Crystal; Space group; Method; Result
rhombohedral SrIrZnSn; R3m; r2SCAN; "lightness (L*) 79; CIELAB a* 3; CIELAB b* (+ yellow, − blue) 2; chroma (C*_ab) 4"
orthorhombic Ca₅RhPd₂; Pbam; r2SCAN; "lightness (L*) 77; CIELAB a* 1; CIELAB b* (+ yellow, − blue) 3; chroma (C*_ab) 3"
hexagonal ZrNiAs; P6̄m2; r2SCAN; "lightness (L*) 73; CIELAB a* -1; CIELAB b* (+ yellow, − blue) 2; chroma (C*_ab) 2"
orthorhombic TiV₃B₄; Pmm2; r2SCAN; "lightness (L*) 75; CIELAB a* 3; CIELAB b* (+ yellow, − blue) 0.00; chroma (C*_ab) 3"
ZrTi2Ru3; P4/mmm; r2SCAN; "lightness (L*) 80; CIELAB a* 2; CIELAB b* (+ yellow, − blue) -3; chroma (C*_ab) 4"
Ta4GeC2As; P-6m2; r2SCAN; "lightness (L*) 78; CIELAB a* 6; CIELAB b* (+ yellow, − blue) 5; chroma (C*_ab) 7"
Mg3Zn2In; Cmmm; r2SCAN; "lightness (L*) 89; CIELAB a* 4; CIELAB b* (+ yellow, − blue) -6; chroma (C*_ab) 7"
tetragonal SrHfPt; P4/nmm; r2SCAN; "lightness (L*) 75; CIELAB a* -5; CIELAB b* (+ yellow, − blue) 19; chroma (C*_ab) 20"
orthorhombic WMoRuRh; Pmmm; r2SCAN; "lightness (L*) 84; CIELAB a* 1; CIELAB b* (+ yellow, − blue) 1; chroma (C*_ab) 2"
rhombohedral Ca₂RhAg₃; R3̄m; r2SCAN; "lightness (L*) 85; CIELAB a* -3; CIELAB b* (+ yellow, − blue) 0.00; chroma (C*_ab) 3"
rhombohedral Pd₃CuAl₄; R3; r2SCAN; "lightness (L*) 74; CIELAB a* 3; CIELAB b* (+ yellow, − blue) -7; chroma (C*_ab) 8"
tetragonal Ni₄AuZn₅; P4/mmm; r2SCAN; "lightness (L*) 79; CIELAB a* 1; CIELAB b* (+ yellow, − blue) 16; chroma (C*_ab) 16"
cubic NiZn₃; Pm3̄m; r2SCAN; "lightness (L*) 74; CIELAB a* 3; CIELAB b* (+ yellow, − blue) -8; chroma (C*_ab) 9"
tetragonal HfTa₄Ir₅; P4/mmm; r2SCAN; "lightness (L*) 75; CIELAB a* -3; CIELAB b* (+ yellow, − blue) -6; chroma (C*_ab) 6"
HfFe4Zn; F-43m; r2SCAN; "lightness (L*) 80; CIELAB a* -6; CIELAB b* (+ yellow, − blue) 6; chroma (C*_ab) 9"
rhombohedral SrAg₃Se₃; R3̄; r²SCAN+rVV10; "lightness (L*) 43; CIELAB a* -3; CIELAB b* (+ yellow, − blue) -14; chroma (C*_ab) 14"
FeCoIrGa; F-43m; r2SCAN; lightness (L*) 82
NbNi2Ir; P4/mmm; r2SCAN; "lightness (L*) 85; CIELAB a* -1; CIELAB b* (+ yellow, − blue) 4; chroma (C*_ab) 4"
tetragonal YZr₂Si₂; P4/mbm; r2SCAN; "lightness (L*) 75; CIELAB a* 1; CIELAB b* (+ yellow, − blue) 3; chroma (C*_ab) 4"
tetragonal YAgAl₃; I4̄m2; r2SCAN; "lightness (L*) 79; CIELAB a* 0.00; CIELAB b* (+ yellow, − blue) 0.00; chroma (C*_ab) 0.00"
MgSnTe2; R-3m; r²SCAN+rVV10; "lightness (L*) 77; CIELAB a* 0.00; CIELAB b* (+ yellow, − blue) 3; chroma (C*_ab) 3"
TcAl4; Cm; r2SCAN; "lightness (L*) 76; CIELAB a* 0.00; CIELAB b* (+ yellow, − blue) -2; chroma (C*_ab) 2"
tetragonal Ag₉Au₂Sb; P4/mmm; r2SCAN; "lightness (L*) 86; CIELAB a* 6; CIELAB b* (+ yellow, − blue) 9; chroma (C*_ab) 11"
orthorhombic SrIrSb; Pnma; r2SCAN; "lightness (L*) 68; CIELAB a* 8; CIELAB b* (+ yellow, − blue) 7; chroma (C*_ab) 10"